Computed values

According to r²SCAN+rVV10, triclinic C26H36N4O8Zn (P-1, triclinic) has an elastic constant C45 of 1.9 GPa, an elastic constant C46 of -3.2 GPa and an elastic constant C56 of -4.2 GPa.
According to HSE06, hexagonal Ca3PdSn3Ge2 (P-62m, hexagonal) has a calculated energy gap of 0.00 eV.
At the r²SCAN+rVV10 level, triclinic Y6AuBr10 (P-1, triclinic) shows a distance between the nearest yttrium and gold atoms of 2.75 angstrom and a distance between the nearest yttrium and bromine atoms of 2.81 angstrom.
According to HSE06, monoclinic C3H10Cl2N2 (P21/c, monoclinic) has a calculated smallest direct band-gap energy E_g,dir of 6.46 eV and a calculated fundamental gap including spin–orbit effects of 6.43 eV.
According to r²SCAN+rVV10, cubic CsPbBr3(110) covered by monoclinic SrBi2O4(100) has a work of separation W_sep of 0.235 J/m^2, a shortest distance across the interface of 2.75 angstrom and an interfacial dipole of -1.17 eV.
According to r²SCAN+U, rutile cobalt(II) fluoride has a bulk elastic modulus of 116 GPa. In experiments on CoF2 (P42/mnm), the bulk modulus is 110.41 GPa (rutile, 298 K, adiabatic, Hill average from single-crystal elastic constants, ultrasonic pulse).
At the r²SCAN+rVV10 level, orthorhombic Ba2MgSe3 (Pnma, orthorhombic) shows an rms vibrational amplitude of barium along a single axis at T = 298 K of 0.104 angstrom, an rms vibrational amplitude of magnesium along a single axis at T = 298 K of 0.105 angstrom and an rms vibrational amplitude of selenium along a single axis at T = 298 K of 0.104 angstrom.
According to r²SCAN+rVV10, tetragonal Ca4BiAs2 (I-42d, tetragonal) has a volume of 27.2 A^3/atom.
According to optPBE-vdW, the trigonal AgCu3Al2(11-20) surface (P3m1, trigonal) (t_film = 8.2 Å) has a density of states within about 0.2 eV of the Fermi energy of 0.326 states/eV per atom.
According to HSE06, orthorhombic BaZn(TeO3)Cl2 (Pnma, orthorhombic) has a calculated smallest direct band-gap energy E_g,dir of 5.19 eV, a calculated fundamental gap including spin–orbit effects of 5.13 eV and a calculated lowest direct energy gap with spin–orbit effects of 5.14 eV. Experiment gives BaZn(TeO3)Cl2 (orthorhombic) an optical gap of 4.48 eV.
At the PBEsol+DMFT at 600 K with U = 5.6 eV and a fixed double counting level, rhombohedral Sc3Fe7B2 (R-3m, rhombohedral) (u: 5.6, double counting: fixed, bands: pbesol, kelvin: 600) shows a proportion of states on the magnetic ions at the poorer edge of the DMFT band gap, defined as 0 if the gap is absent or set by a broad band of 0.00 %.
According to r2SCAN, tetragonal ordered CaAu2Ga0.5Al1.5 (P-4m2, tetragonal) has a shear modulus of 27.1 GPa, a Young's modulus of 73.7 GPa, a ν of 0.36, a theoretical density of 8.40 g cm⁻³, a bulk modulus of elasticity of 87.4 GPa and a universal anisotropy factor A_U of 0.27.